Compound & Symmetry & Functional & Energy gap E$_{g}$ of the r²SCAN calculation used as input to G₀W₀ [eV] \\
\hline
Zn$_{2}$Sb$_{2}$O$_{7}$ & C2/c, #15 & derived from DFT (r2SCAN) & 2.32 \\